DFT results

| Crystal | Symmetry | System | Method | Remark | Result |
|---|---|---|---|---|---|
| orthorhombic Y2W3O12 | Pbcn | (010) surface, ending in 2 O over 2 O, W and 2 W, from the bulk band edges | HSE06 | - | surface EA 4.65 eV |
| c-silicon | - | tellurium–tellurium defect pair (Te_Si–Te_Si) | HSE06 | - | binding energy (isolated defects minus complex) for Te_Si^{+1} + Te_Si^{+1} -> (Te_Si–Te_Si)^{+2} 1.06 eV; binding energy (isolated defects minus complex) for Te_Si^{0} + Te_Si^{+1} -> (Te_Si–Te_Si)^{+1} 1.24 eV; binding energy (isolated defects minus complex) for Te_Si^{0} + Te_Si^{0} -> (Te_Si–Te_Si)^{0} 1.19 eV |
| Ga5Sc3O12 | Ia-3d, #230 | hole self-trapping | r2SCAN | - | polaron stabilization energy 0.66 eV; energy level above the valence band maximum 2.39 eV; lattice distortion energy 1.73 eV |
| cubic ZnSe(110)/orthorhombic BaTiO3(010) heterojunction | - | - | r2SCAN+rVV10 with HSE06 band edges | - | valence band offset ΔE_v (positive if lower in the substrate) 2.65 eV; conduction band offset ΔE_c (positive if lower in the substrate) 1.48 eV |
| Al4AuPd | P4/mmm, #123 | - | r2SCAN | - | real part of the relative permittivity at 633 nm -12; imaginary part of the dielectric function at 633 nm 2.6 |
| Sb(0001) on BeO(11−20) (wurtzite structure) | - | - | r2SCAN+rVV10 with HSE06 band edges | - | barrier height Φ_Bn 5.56 eV |
| YSbO3 | Pnma | - | r2SCAN+rVV10 | - | incompressibility 116 GPa |
| CuIr2Ta | P4/mmm, #123 | in the TaCo2Cu lattice | PBEsol | - | phonon contribution to the basal-plane electrical resistivity at room temperature 5.476 micro-ohm cm; ρ_ph(300 K) along c 7.482 micro-ohm cm; EPC constant λ 0.114; 300 K electron mean free path 44.12 nm |
| Mo5Nb | Cmmm, #65 | - | r2SCAN | - | average volume per atom 16.0 Å^3/atom |
| orthorhombic perovskite TiNdO3 | - | absolute temperature 300 K | r2SCAN+U | - | cubic anharmonicity of the forces at classical thermal amplitudes as a percentage of the harmonic term 15; % of heat-carrying phonon scattering from 4ph processes 4; percentage of κ_lat carried by phonon coherences 9 |
| Au2Cu3Mn | Fddd, #70 | - | r2SCAN | - | principal EFG component V_zz at the Mn site 1.73 ×10²¹ V/m²; η_Q(Mn) 0.52; magnitude of e²qQ/h at the Mn site 13.8 MHz; maximum manganese nuclear quadrupole resonance (NQR) frequency 3.94 MHz |
| GaInPAs | R3m, #160 | -4.5% isotropic strain within the (0001) plane | PBEsol | - | lowest zone-centre optic mode frequency (negative when imaginary) 37.17 1/cm |
| Rb3K2AgF6 | C2/m | - | r2SCAN | - | F 2p orbital occupancy per atom 5.8; centre of gravity of the occupied F 2p states with respect to the top of the valence band -2.32 eV |
| Zn3Pd2RhZr3 | P-62m, #189 | - | r2SCAN | - | intensity reflection coefficient at 450 nm 54 %; intensity reflection coefficient at 550 nm 53 %; intensity reflection coefficient at 633 nm 51 %; intensity reflection coefficient at 650 nm 51 % |
| Ni12NbTi3 | P4/mmm, #123 | - | r2SCAN | - | average volume per atom 11.6 Å^3/atom |
| MnFeTi(PO4)3 | R3c | - | r2SCAN+U | - | magnetic moment 0.00 Bohr magnetons per atom |
| CdGe0.75Si0.25P2 | I-42d, #122 | random substitutional alloy | HSE06 | - | calculated band gap 1.91 eV |
| ordered Ba0.375Sr0.625Sn2 | Pm, #6 | - | HSE06 | - | average volume per atom 34.9 Å^3/atom |
| monoclinic zirconia | P21/c, #14 | lanthanum–silicon defect pair (La_Zr–Si_Zr) | HSE06 | the host may rearrange around La_Zr–Si_Zr(+1); the host may rearrange around La_Zr–Si_Zr(+2) | (+1/+2) thermodynamic transition level above the valence band edge 0.32 eV; (+1/+2) thermodynamic transition level below the conduction band edge 4.89 eV |
| Sr2FeF7 | P21/c | - | r2SCAN+U | without LO-TO splitting | highest optical phonon frequency at Γ 490 1/cm |
| AlIrCaSr | R3m, #160 | - | r2SCAN+rVV10 | - | imaginary part of the interband dielectric function at 3 eV 6.5; imaginary part of the interband dielectric function at 5 eV 2.9 |
| tetragonal Zn3P2(100) with a tetragonal ZnSnAs2(110) overlayer | - | - | r2SCAN+rVV10 | - | W_sep 1.50 J/m2; minimum atom–atom distance between film and substrate 2.37 Å; interfacial dipole shift -0.0191 eV |
| Al8Cu3Ru | C222, #21 | +1.2% isotropic strain within the (010) plane | r2SCAN | - | average DOS within approximately ±0.4 eV of the Fermi level 0.382 states/eV per atom; average in-plane stress (σ_xx + σ_yy)/2 (tensile > 0) 1.803 GPa |
| MnIn2TeO8 | Cmmm, #65 | substitutional cadmium on the indium site (Cd_In), 1 in every 4 substituted | HSE06 | doubtful: it includes the strain energy of another functional's geometry | energy of substitution 3.82 eV |
| BiTiS2 | P-6m2, #187 | - | PBEsol | without LO-TO splitting | highest optical phonon frequency at Γ 411 1/cm |
| CrRbSe2 | R-3m, #166 | - | PET-OMat-S (machine-learned potential) | - | average volume per atom 25.3 Å^3/atom |
| Ti2CoNiRh2Al2 | P-4m2 | - | r2SCAN with spin–orbit coupling | - | magnetic anisotropy energy density 0.056 MJ/m³; magnetic anisotropy ΔE 0.037 meV per magnetic atom |
| ZrGeO4 | I41/a | Al on Ge's site | r2SCAN with HSE06 band edges | - | no-phonon line energy for electron trapping by the defect in charge state 0 4.72 eV; mean phonon energy ħω for electron capture at q = 0 57 meV; Huang–Rhys factor S (lower bound, electron capture, q = 0) 20.1; classical barrier height E_b for radiationless electron capture at defect charge 0 2.77 eV; emission peak energy for radiative electron capture in charge state 0 3.57 eV |
| GaZnCsF6 | Imma, #74 | - | r2SCAN | - | effective mass of holes in the a direction 1.1 m_0; hole effective mass along the c axis 4.7 m_0; hole eff. mass (b direction) 6.0 m_0 |
| C12H10Ho2O16 | P-1 | - | r2SCAN+rVV10 | - | hole mass 22° off [1−1−1] 2.5 m_0; hole mass 7° off [111] 5.1 m_0 |
| Al8Pd2Ce | C2/m, #12 | - | r2SCAN | - | formation energy -0.58 eV/atom |
| CoCu2Br5 | Cm, #8 | - | r2SCAN+U+rVV10 | - | site-resolved magnetic moment (Cu) -0.28 μ_B; site-resolved magnetic moment (Co) 2.56 μ_B |